AlIn₃GaN₅ (Imm2, No. 44) by HSE06 hybrid DFT -> longitudinal speed of sound in a polycrystal 6.520 km/s, transverse speed of sound in a polycrystal 3.491 km/s, elastic Debye temperature 487.9 K